Calculated properties

Compound & Space group & Functional & Result \\
\hline
Zr4Al3C6 & #194 & DFT (r2SCAN) & cell volume (26 atoms) 320.8 Å³ \\
Ag3GeO4 & #218 & DFT (r2SCAN) & unit cell volume (Z = 2) 219.0 Å³; volume per atom 13.69 Å³ \\
In2Ga2AlAs5 & #119 & SCAN+rVV10 & volume of the conventional unit cell 493.4 Å³; number of formula units Z 2; volume per atom 24.67 Å³ \\
Cu2MnS3 & Fdd2 & DFT (r2SCAN) & cell volume (96 atoms) 1747 Å³ \\
Ga3VO7 & #160 & DFT (r2SCAN) & unit cell volume (hexagonal axes) 391.7 Å³; number of atoms in the cell 33; volume per atom 11.87 Å³ \\
Al3PAs2 & #44 & DFT (PBE) & unit-cell volume 271.2 Å³; number of formula units Z 2; volume per atom 22.60 Å³ \\
NiRuAl3 & #63 & DFT (r2SCAN) & volume of the conventional unit cell (20 atoms) 261.8 Å³ \\
Lu17Al6TaO36 & #1 & DFT (r2SCAN) & unit cell volume (Z = 1) 737.4 Å³ \\
Ga5Al(BO3)6 & #147 & DFT (r2SCAN) & unit cell volume (30 atoms) 253.8 Å³ \\
cubic perovskite CaFeO3 & Pm-3m & DFT (LDA) & unit-cell volume (Z = 1) 49.44 Å³; volume per atom 9.888 Å³ \\
Ca5STe4 & I-4m2 & PET-OMAD-S (machine-learned potential) & cell volume V 744.4 Å³; number of formula units Z 2 \\
ordered Ge0.3Si0.7 & #160 & PET-OMAD-S (machine-learned potential) & conventional cell volume (hexagonal axes) 623.1 Å³; number of atoms in the cell 30 \\